{"compound": "Ba2Mn2P2N", "space_group": "C2/m", "method": "r2SCAN", "46 component of the elastic stiffness tensor in Voigt notation [GPa]": 4.0}